First-principles data

NaAlS2 in I4/mcm by r2SCAN+rVV10 => lowest optical vibration 85 cm⁻¹, highest vibration at Γ, with the longitudinal shift 507 cm⁻¹, frequency of Na in step with its own copies 130 cm⁻¹
V$_2$Mo$_2$O$_{11}$ in C2 by r2SCAN+rVV10 => lowest optical vibration 66 cm⁻¹, highest vibration at Γ, with the longitudinal shift 1069 cm⁻¹
WO(SeO3)2 in P1 by r2SCAN+rVV10 => lowest optical vibration 76 cm⁻¹, highest vibration at Γ, with the longitudinal shift 980 cm⁻¹, total width of the hyperbolic ranges 656 cm⁻¹, lowest polar vibration 76 cm⁻¹
TlF in Pmmn by r²SCAN => lowest optical vibration -10 cm⁻¹
CsNaPdP$_2$ in Cmcm by r2SCAN+rVV10 => lowest optical vibration 55 cm⁻¹, highest vibration at Γ, with the longitudinal shift 509 cm⁻¹, frequency of Na in step with its own copies 130 cm⁻¹
NbOI$_2$ in P$\bar{1}$ by r2SCAN+rVV10 => lowest optical vibration 54 cm⁻¹, highest vibration at Γ, with the longitudinal shift 732 cm⁻¹
Pb2ThSe4 in I-42d by r2SCAN+rVV10 => lowest optical vibration 30 cm⁻¹, highest vibration at Γ, with the longitudinal shift 185 cm⁻¹
layered perovskite K$_2$MgF$_4$ by r2SCAN+rVV10 => lowest optical vibration 120 cm⁻¹, highest vibration at Γ, with the longitudinal shift 569 cm⁻¹, total width of the hyperbolic ranges 272 cm⁻¹, lowest polar vibration 155 cm⁻¹